With r²SCAN, we obtain for tetragonal Sc2PtZn (P4/mmm, #123) a unit cell volume (4 atoms) of 71.56 Å³ and a volume per atom of 17.89 Å³.
Calculations on rhombohedral Sr3Pt7Au2 (R-3m, #166) with r²SCAN yield a unit cell volume (hexagonal axes, 36 atoms) of 711.4 Å³.
With r²SCAN+rVV10, we obtain for Se7S2 (C2) a unit cell volume (18 atoms) of 473.6 Å³.
With PET-OMat-S (machine-learned potential), we obtain for cubic MnFeSi2 (Fm-3m, #225) a unit cell volume of 171.5 Å³ and a number of atoms in the cell of 16.
With PET-OMAD-S (machine-learned potential), we obtain for LiZrRuSb (F-43m) a unit cell volume of 260.0 Å³ and a number of atoms in the cell of 16.
Calculations on Ni2PdCuSn4 (P-3m1) with r²SCAN yield a unit cell volume (8 atoms) of 144.9 Å³ and a volume per atom of 18.11 Å³.
Calculations on trigonal Sc2Ta4O2Se11 (P-3m1, #164) with r²SCAN+rVV10 yield a unit cell volume (19 atoms) of 378.7 Å³.
With GGA-PBE, we obtain for Ge2SSe (Pmm2) a unit cell volume of 89.24 Å³, a number of formula units Z of 1 and a volume per atom of 22.31 Å³.
With r²SCAN, we obtain for LiCaHg (Cmcm) a unit cell volume (Z = 4) of 296.0 Å³.
With r²SCAN, we obtain for tetragonal ZnBeSe2 (I-42d, #122) a unit cell volume of 316.6 Å³, a number of formula units Z of 4 and a volume per atom of 19.79 Å³.
Calculations on triclinic Ca(ClO4)2·4H2O (P-1, #2) with r²SCAN+rVV10 yield a unit cell volume (Z = 2) of 462.8 Å³.
Calculations on tetragonal W2B (I4/mcm, #140) with HSE06 yield a unit cell volume of 146.3 Å³ and a number of atoms in the cell of 12.
With GFN1-xTB (tight binding), we obtain for cubic Si3Ge5 (P-43m, #215) a unit cell volume of 187.4 Å³ and a number of formula units Z of 1.
With HSE06+D3, we obtain for orthorhombic LiH2I (Pmmn, #59) a unit cell volume (8 atoms) of 161.9 Å³.
Calculations on Zr4S5 (C2/m) with r²SCAN yield a unit cell volume (Z = 2) of 353.0 Å³ and a volume per atom of 19.61 Å³.
Calculations on Ga3O3N (R-3m) with r²SCAN yield a unit cell volume (hexagonal axes) of 430.1 Å³, a number of atoms in the cell of 42 and a volume per atom of 10.24 Å³.
With r²SCAN+U, we obtain for Ag4Mn3O8 (P4132) a unit cell volume of 736.8 Å³ and a number of atoms in the cell of 60.
Calculations on monoclinic (SCl2F)(BF4) (Cm, #8) with r²SCAN+D4 yield a unit cell volume of 304.7 Å³ and a number of atoms in the cell of 18.
With GGA-PBE, we obtain for rhombohedral ScGaAl2O6 (R3, #146) a unit cell volume (hexagonal axes) of 296.2 Å³ and a number of atoms in the cell of 30.
With GGA-PBEsol, we obtain for tetragonal Mg5Si3 (I4/mcm, #140) a unit cell volume (32 atoms) of 613.1 Å³.
Calculations on Mn3Si (Fm-3m) with PET-OMat-S (machine-learned potential) yield a unit cell volume of 177.4 Å³ and a number of atoms in the cell of 16.
With r²SCAN, we obtain for monoclinic Zr2RuGe2 (C2/m, #12) a unit cell volume of 356.8 Å³ and a number of atoms in the cell of 20.
With r²SCAN, we obtain for Sr2Co2O5 (Ima2) a unit cell volume (36 atoms) of 467.6 Å³.
With HSE06, we obtain for AgIrAu10 (P-1) a unit cell volume (12 atoms) of 206.6 Å³.